Computed values

Pr2US5 (Pnma) by r2SCAN → abs(ms) on U (SOC, no 4f moments) 1.77 Bohr magnetons, total spin moment without the 4f contribution (with SOC) 1.88 μB per formula unit
PuHo₃Cs₃S₈ (R3̄m, no. 166) by r2SCAN+rVV10 → abs(ms) on Pu (SOC, no 4f moments) 3.85 Bohr magnetons, total spin moment without the 4f contribution (with SOC) 3.85 μB per formula unit